Computed values

r²SCAN+rVV10 gives Li6MgO [R-3m] a volume of the conventional unit cell (hexagonal axes) of 775.7 Å³, a number of atoms in the cell of 48 and a volume per atom of 16.16 Å³.